| compound | space group | theory | result |
|---|---|---|---|
| RbAgTe | P6$_{3}$/mmc | DFT (PBEsol) | unit cell volume (6 atoms) 200.2 Å³ |
| KSnH | Ama2 | HSE06 hybrid DFT | unit cell volume (Z = 4) 338.8 Å³ |
| AlB$_{5}$As$_{6}$ | P$\bar{6}$2m | GFN1-xTB (tight binding) | unit cell volume (12 atoms) 209.8 Å³ |
| Ag$_{2}$ScAlO$_{4}$ | P$\bar{6}$m2 | MACE-MPA-0+D3(BJ) (machine-learned potential) | unit cell volume (Z = 2) 200.5 Å³ |
| Li$_{2}$BiNbO$_{6}$ | R3 | DFT (PBE) | unit cell volume (hexagonal axes) 342.2 Å³; number of formula units Z 3 |
| cubic perovskite CsSrCl$_{3}$ | - | r2SCAN+rVV10 | unit cell volume (Z = 1) 177.8 Å³ |
| TiMoS4 | Cm | PBE+D3(BJ) | unit cell volume (Z = 2) 207.7 Å³; volume per atom 17.31 Å³ |
| ordered Sn$_{0.5}$Si$_{0.5}$O$_{2}$ | P2$_{1}$ | DFT (PBE) | unit cell volume 199.6 Å³; number of atoms in the cell 12 |